Calculated properties

At the r2SCAN+SOC level, stannite-type Cu2HgSe4Sn (remark: The undoped crystal's own electrons and holes change the coefficient by 10 μV/K or more up to 10¹⁹ per cm³ at 300 K, up to 10²⁰ at 600 K and up to 10²⁰ at 900 K, and the second set's often at heavier doping and lower temperature too. Those values, of which some even have their sign reversed, hang on the gap, and on giving electrons and holes the same relaxation time. r2SCAN can close a real gap) shows a undoped Seebeck coefficient (300 K) of -60 μV/K, a undoped Seebeck coefficient (600 K) of -75 μV/K and a undoped Seebeck coefficient (900 K) of -73 μV/K. According to r2SCAN, the stillwellite-type BO5PSr (10-10) surface (top layer O (out of SrPO), then O, SrP (out of SrPO) and O) has a surface energy of 0.69 J/m². At the r2SCAN level, AgCa2IrO6 [P1] shows an electron effective mass of 2.90 electron masses. At the r2SCAN+rVV10 with HSE06 band edges level, the cubic SrTiO3 (100)/hexagonal CuScO2 (11-20) heterojunction shows a valence offset (film less substrate) of -1.36 eV and a conduction offset (film less substrate) of -1.67 eV. According to r2SCAN's bands fitted to HSE06's (with spin-orbit coupling), Br6Cs2HgMg [Fm-3m] (temperature: 600, bands: hse06, doping: 21) has a band gap of the bands used, in HSE06 with spin-orbit coupling, negative for an overlap of 1.63 eV. At the r2SCAN level, FeIn4Y [Cmcm] shows a mean Bader basin volume (Y) of 18.2 Å³, a mean Bader basin volume (Fe) of 16.9 Å³ and a mean Bader basin volume (In) of 25.2 Å³. At the HSE06 level, In6O12Te [R-3] shows a theoretical band gap of 2.89 eV. At the r2SCAN level, Al12Eu2Mn5 [R-3m] shows a plasma frequency of 1.89 eV, a rms Fermi velocity of 2.23 ×10⁵ m/s, a resistivity times mean free path of 35.0 ×10⁻¹⁶ Ω m², a lowest plasma frequency of 1.81 eV, a highest plasma frequency of 2.05 eV and a resistivity times mean free path along best axis of 33.7 ×10⁻¹⁶ Ω m². At the r2SCAN level, Ca3ScRhO6 [R-3c] (at 300 K) shows a frequency below which heat is carried in 100 nm grains (50%) of 108 cm-1 and a frequency below which heat is carried in 100 nm grains (90%) of 301 cm-1. At the r2SCAN level, half-Heusler FeTeZr shows a mean phonon frequency (Fe) of 226 cm-1, a mean phonon frequency (Zr) of 183 cm-1 and a mean phonon frequency (Te) of 155 cm-1. According to r2SCAN shifted to the HSE06 gap+SOC, Ca3PbTe4 [Pmmm] has a refractive index at long wavelengths of 2.97, an electronic permittivity of 8.82, a refractive index at 589 nm of 3.39, a birefringence at long wavelengths of 0.394, a birefringence at 589 nm of 0.686 and an onset of direct absorption at 1 per μm of 1.72 eV. According to r2SCAN, AlGa5N6 [Cmmm] (under biaxial strain of +2% in the (001) plane, other dimensions fixed) has a theoretical band gap of 1.07 eV. According to r2SCAN+D3(BJ), HgMg2Se4Zn [Pmm2] has a mean electronic relative permittivity of 5.932 and a long-wavelength refractive index (mean over directions) of 2.436. At the r2SCAN level, the (10-10) surface of Sr3ZrSi2O9 [P-3m1] shows a surface ionization energy of 6.19 eV. At the DD-RSH-CAM level, N vacancy in K3P6N11 [P4132] (site 12d at 0.12 0.2 0.45) (remark: further charges may be stable) shows a transition level above valence band (-2/-3) of 5.84 eV and a transition level below conduction band (-2/-3) of 1.10 eV. According to r2SCAN+U, Mn3O2(BO3) [Pbam] has a magnetic moment of 0.00 μB per atom.